NbKOCl$_4$ (space group C2, No. 5) by r²SCAN+rVV10 => ω$_{max}$(Γ) without LO-TO splitting 733 1/cm, Raman shift of the strongest line from 120 to 400 cm⁻¹ 344 1/cm, absolute Raman efficiency of the dominant line in the 120–400 cm⁻¹ window 305.9 10⁻⁹ per cm and steradian, total Raman efficiency S$_{tot}$ in the 120–400 cm⁻¹ window without LO lines 1030.3 10⁻⁹ per cm and steradian, peak area of the strongest Raman mode in the 120–400 cm⁻¹ region normalized to the area of the entire spectrum 16 %
CsRbWO4 (space group P-3m1) by r2SCAN meta-GGA => ω$_{max}$(Γ) without LO-TO splitting 948 1/cm
LiReO4 (space group F-43m) by r2SCAN meta-GGA => ω$_{max}$(Γ) without LO-TO splitting 1042 1/cm, Raman shift of the strongest line from 120 to 400 cm⁻¹ 333 1/cm, absolute Raman efficiency of the dominant line in the 120–400 cm⁻¹ window 53.3 10⁻⁹ per cm and steradian, total Raman efficiency S$_{tot}$ in the 120–400 cm⁻¹ window without LO lines 70.8 10⁻⁹ per cm and steradian, peak area of the strongest Raman mode in the 120–400 cm⁻¹ region normalized to the area of the entire spectrum 30 %
CsBeI3 (space group Immm) by r²SCAN+rVV10 => ω$_{max}$(Γ) without LO-TO splitting 487 1/cm, Raman shift of the strongest line from 120 to 400 cm⁻¹ 141 1/cm, absolute Raman efficiency of the dominant line in the 120–400 cm⁻¹ window 212.8 10⁻⁹ per cm and steradian, total Raman efficiency S$_{tot}$ in the 120–400 cm⁻¹ window without LO lines 221.3 10⁻⁹ per cm and steradian, peak area of the strongest Raman mode in the 120–400 cm⁻¹ region normalized to the area of the entire spectrum 42 %